At the WC level, Ni$_{3}$In (I4/mmm, #139) shows a density of states within about 0.2 eV of the Fermi energy of 1.366 states/eV per atom and an average electron speed at the Fermi level of 1.837 10⁵ m/s.

At the r2SCAN meta-GGA level, NbAgCo$_{3}$Ni (R3m, #160) (+0.75% biaxial strain in the (0001) plane) shows a density of states within about 0.2 eV of the Fermi energy of 0.836 states/eV per atom, a spin polarization around the Fermi energy of -34.09 %, a largest local magnetic moment (spin contribution) of 1.672 μ_B, an elastic strain energy of 1.851 meV atom⁻¹ and an average in-plane normal stress (+ tensile, − compressive) of 2.965 GPa.

At the r2SCAN meta-GGA level, rhenium diboride (R$\bar{3}$m, #166) shows a density of states within about 0.2 eV of the Fermi energy of 0.270 states/eV per atom.

According to r2SCAN+D3(BJ), Zr$_{2}$VS$_{4}$Te$_{2}$ (Cm, #8) (+4.5% shear strain between [010] and [001]) has a density of states within about 0.2 eV of the Fermi energy of 0.392 states/eV per atom, a spin polarization around the Fermi energy of 70.27 %, a largest local magnetic moment (spin contribution) of 1.534 μ_B, an elastic strain energy of 4.185 meV atom⁻¹ and a σ$_{shear}$ of 1.192 GPa.

According to N12, an Y$_{3}$Ru$_{2}$Ge$_{4}$(0 1 0) slab (C2/m, #12) (4.3 Å film) has a density of states within about 0.2 eV of the Fermi energy of 0.925 states/eV per atom.

According to GGA-PBEsol, titanium monosilicide (Cmmm, #65) has a density of states within about 0.2 eV of the Fermi energy of 0.542 states/eV per atom and an average electron speed at the Fermi level of 4.387 10⁵ m/s.

According to r2SCAN meta-GGA, Pt$_{8}$Ag (I4/mmm, #139) has a density of states within about 0.2 eV of the Fermi energy of 1.327 states/eV per atom.

At the WC level, NbRu$_{3}$Si$_{2}$ (P4/mmm, #123) shows a density of states within about 0.2 eV of the Fermi energy of 0.559 states/eV per atom.

According to GGA-PBEsol, LuMn$_{2}$Sn$_{2}$ (I4/mmm, #139) (remark: not the ground state) has a density of states within about 0.2 eV of the Fermi energy of 0.651 states/eV per atom, a spin polarization around the Fermi energy of -21.40 % and a largest local magnetic moment (spin contribution) of 2.446 μ_B.

According to GGA-PBEsol, LaZn$_{4}$Ga$_{2}$ (Cmmm, #65) has a density of states within about 0.2 eV of the Fermi energy of 0.322 states/eV per atom, a polycrystalline shear modulus in the Voigt-Reuss-Hill approximation of 41.21 GPa, a Hill-averaged Young's modulus of 106.0 GPa, a Poisson's ratio (Hill) of 0.286, a longitudinal sound velocity v$_{l}$ (polycrystalline) of 4.339 km s⁻¹ and an aggregate shear-wave velocity V$_{S}$ of 2.375 km s⁻¹.

According to r2SCAN+SOC, nickel monoaluminide (P2$_{1}$3, #198) has a density of states within about 0.2 eV of the Fermi energy of 0.331 states/eV per atom.

At the HSE06 hybrid DFT level, LuRu$_{2}$P$_{2}$ (I4/mmm, #139) shows a density of states within about 0.2 eV of the Fermi energy of 0.254 states/eV per atom.